With r2SCAN+rVV10, we obtain for C2 Er7 I12 N1 (P-1, no. 2) a m_h* (2° from a) of 3.8 m0, a hole effective mass at 18° from the normal to the ac plane of 16 m0 and a hole effective mass at 4° from the normal to the ab plane of 41 m0.

With r2SCAN+U, we obtain for Al6 Mn1 O19 Si4 (P21/m, no. 11) a b-axis hole mass m_h,b of 11 m0.

Calculations on Li1 Mn1 O7 P2 (C2, no. 5) with r2SCAN+U yield a hole mass along an axis tilted 23° from [101] of 4.5 m0, a b-axis hole mass m_h,b of 4.8 m0 and a hole effective mass along [10−1] of 24 m0.

With r2SCAN+rVV10, we obtain for Br9 Cs3 Li2 Np1 (P-3m1, no. 164) a basal-plane hole effective mass of 1.8 m0.

Calculations on K1 O8 Se2 Y1 (C2/m, no. 12) with r2SCAN yield a b-axis hole mass m_h,b of 3.0 m0 and a hole mass along an axis tilted 19° from [10−1] of 4.8 m0.

With r2SCAN+rVV10, we obtain for Bi2MoO4(TeO3)2 (C2/c) a hole mass along an axis tilted 11° from [10−1] of 1.6 m0, a hole mass along an axis tilted 13° from [101] of 2.0 m0 and a b-axis hole mass m_h,b of 4.0 m0.

With r2SCAN+rVV10, we obtain for C12H12CdI2N2 (C2/c) a hole effective mass at 2° from the c axis of 4.1 m0 and a b-axis hole mass m_h,b of 10 m0.

Calculations on Mg3O(OH)4 (P-3m1) with r2SCAN+rVV10 yield a basal-plane hole effective mass of 2.1 m0.